Calculated properties

Calculations on Pd₄Cu₅Au₂ [C2/m] with r2SCAN meta-GGA yield a ΔH_f of -0.10 eV per atom.
With r2SCAN+rVV10, we obtain for potassium struvite (KMgPO₄·6H₂O) a ΔH_f of -1.56 eV per atom. As measured, it has a formation enthalpy of -3724.3 kJ/mol for KMgPO4(H2O)6 (298 K).
Calculations on ThCF [C2/m] with r2SCAN meta-GGA yield a ΔH_f of -2.15 eV per atom.
Calculations on VOF3 [P41] with r2SCAN meta-GGA yield a ΔH_f of -2.86 eV per atom.
With r2SCAN meta-GGA, we obtain for NiPtCuIn [F4̄3m] a ΔH_f of -0.20 eV per atom.
Calculations on MgMnNi₂C [P4/mmm] with r2SCAN meta-GGA yield a ΔH_f of -0.10 eV per atom.
Calculations on a random alloy of Nb₁.₅Mo₁.₅B₂ [P4/mbm] with r2SCAN meta-GGA yield a ΔH_f of -0.57 eV per atom.
Calculations on Hf₂VS₂Se₄ [Cm] with vdW-DF2 (remark: doubtful: it includes the strain energy of another functional's geometry) yield a ΔH_f of -1.15 eV per atom.
With r2SCAN meta-GGA, we obtain for LaPtGa₂ [Cmcm] a ΔH_f of -1.01 eV per atom.
Calculations on Ba₄Si₄O₁₁ [P2₁] with r2SCAN meta-GGA yield a ΔH_f of -3.10 eV per atom.
With HSE06 hybrid DFT, we obtain for AlGa4NPAs3 [Cm] a ΔH_f of -0.39 eV per atom.
With SevenNet-0 (machine-learned potential), we obtain for Nb₂Cr₃ [I4/mmm] a ΔH_f of 0.07 eV per atom.
With DFT (PBEsol), we obtain for HgCl₂ (mercuric chloride) [Pnma] (remark: it relaxed far from the starting structure) a ΔH_f of -0.66 eV per atom. Experiment gives it a formation enthalpy of -0.7749 eV/atom (orthorhombic).
With r2SCAN+rVV10, we obtain for NiCrTe₄ [C2/m] a ΔH_f of -0.27 eV per atom.
With DFT (PBEsol), we obtain for TlPbBr₃ [I4/mcm] a ΔH_f of -0.93 eV per atom.
With rev-vdW-DF2, we obtain for KIn(TeO₃)₂ [Pnma] a ΔH_f of -1.45 eV per atom.